Simulation summary

Task: estimate the PET-OMat-S+D3(BJ) (machine-learned potential) result for CFeNa₃O₇Si (P2₁/m, No. 11) (remark: not the ground state).
Answer: conventional cell volume 303.9 Å³ and number of atoms in the cell 26

Q: What does r2SCAN+rVV10 give for BeGe₂P₂ (I4₁/amd, No. 141)?
A: The conventional cell volume (Z = 4) is 368.0 Å³ and the volume per atom is 18.40 Å³.

Q: What does r2SCAN meta-GGA give for Al₃BaIr (Imma, No. 74)?
A: The conventional cell volume is 444.8 Å³, the number of formula units Z is 4 and the volume per atom is 22.24 Å³.

Q: What does WC give for Ca₂O₈Pt₃ (R3̄m, No. 166)?
A: The conventional cell volume (hexagonal axes, 39 atoms) is 513.8 Å³.

Task: estimate the r2SCAN meta-GGA result for In₃MgZr₂ (Cmmm, No. 65).
Answer: conventional cell volume (Z = 2) 261.1 Å³ and volume per atom 21.76 Å³

Task: estimate the r2SCANh result for Cu₃O₄P (P3̄m1, No. 164).
Answer: conventional cell volume 183.2 Å³ and number of formula units Z 2

Q: What does PET-OMat-S+D3(BJ) (machine-learned potential) give for InSBr (P3m1)?
A: The conventional cell volume (Z = 1) is 77.95 Å³.

Q: What does DFT-LDA give for half-Heusler MnPdSb?
A: The conventional cell volume is 221.5 Å³ and the number of atoms in the cell is 12.

Task: estimate the r2SCAN meta-GGA result for rutile F₂Mg.
Answer: conventional cell volume 65.08 Å³ and number of atoms in the cell 6

Task: estimate the r2SCAN meta-GGA result for KLaCo4Ge2As2 (P4/mmm).
Answer: conventional cell volume 189.2 Å³ and number of atoms in the cell 10

Task: estimate the GGA-PBEsol result for L12 AlZr₃.
Answer: conventional cell volume 81.12 Å³ and number of atoms in the cell 4

Task: estimate the r2SCAN+rVV10 result for H₂O₂Pb (Cmc2₁, No. 36).
Answer: conventional cell volume 242.4 Å³, number of atoms in the cell 20 and volume per atom 12.12 Å³

Q: What does r2SCAN+D3(BJ) give for AsIn₅NP₃ (Imm2, No. 44)?
A: The conventional cell volume (20 atoms) is 470.7 Å³.

Q: What does optB88-vdW give for Al₂IrPt (Pmmm, No. 47)?
A: The conventional cell volume is 58.01 Å³ and the number of atoms in the cell is 4.

Q: What does r2SCAN meta-GGA give for FrGaO₂ (Ima2, No. 46)?
A: The conventional cell volume is 297.0 Å³ and the number of formula units Z is 4.

Q: What does r2SCAN meta-GGA give for Ga₇InY₁₂ (I4/mcm, No. 140)?
A: The conventional cell volume is 2051 Å³ and the number of formula units Z is 4.

Q: What does HSE06 hybrid DFT give for TaTiCo4Al4 (Cmmm)?
A: The conventional cell volume is 278.3 Å³ and the number of atoms in the cell is 20.

Q: What does r2SCAN+SOC give for BaAg2Sn2 (I4/mmm)?
A: The conventional cell volume (10 atoms) is 269.9 Å³ and the volume per atom is 26.99 Å³.

Q: What does r2SCAN meta-GGA give for CuGaZr (Imm2, No. 44)?
A: The conventional cell volume is 196.4 Å³ and the number of formula units Z is 4.

Q: What does GGA-PBE give for BaCoPb₃Sr (Fddd, No. 70)?
A: The conventional cell volume is 3277 Å³ and the number of atoms in the cell is 96.

Q: What does GGA-PBEsol give for AlGa₅N₆ (Cm, No. 8)?
A: The conventional cell volume (24 atoms) is 269.0 Å³ and the volume per atom is 11.21 Å³.

Task: estimate the PBE+D3(BJ) result for Se₄TaTi (P6̄m2, No. 187).
Answer: conventional cell volume 127.6 Å³ and number of atoms in the cell 6

Q: What does GGA-PBEsol give for AlW₃ (Immm, No. 71)?
A: The conventional cell volume (Z = 2) is 123.1 Å³ and the volume per atom is 15.39 Å³.

Q: What does PET-OMAD-S (machine-learned potential) give for Ir₂Sc₄Zn (R3̄m, No. 166)?
A: The conventional cell volume (hexagonal axes, Z = 3) is 388.6 Å³.

Q: What does EAM (force field) give for Fe₃Ni (P4/mmm, No. 123)?
A: The conventional cell volume (Z = 1) is 46.65 Å³.

Q: What does HSE06 hybrid DFT give for AuO₂Y (R3̄m, No. 166)?
A: The conventional cell volume (hexagonal axes, 12 atoms) is 197.5 Å³.

Task: estimate the GGA-PBEsol result for CuGeO2 (Cmc21) (remark: doubtful: it relaxed to a cell whose proportions differ from the given one's by over 8%).
Answer: conventional cell volume (Z = 4) 185.7 Å³

Task: estimate the PBEsol+SOC result for zincblende InP.
Answer: conventional cell volume (8 atoms) 202.9 Å³ and volume per atom 25.37 Å³

Task: estimate the r2SCAN+rVV10 result for AgBi₂Te₄ (P3m1, No. 156).
Answer: conventional cell volume (49 atoms) 1544 Å³

Q: What does GGA-PBEsol give for Nb3Tc4Ga2 (I4/mmm)?
A: The conventional cell volume (18 atoms) is 272.7 Å³ and the volume per atom is 15.15 Å³.

Q: What does r2SCAN meta-GGA give for LiAl3 (I4/mmm)?
A: The conventional cell volume (8 atoms) is 127.7 Å³.

Q: What does MACE-MPA-0 (machine-learned potential) give for CrMn₆Nb₄V (I4/mmm, No. 139)?
A: The conventional cell volume is 327.3 Å³ and the number of formula units Z is 2.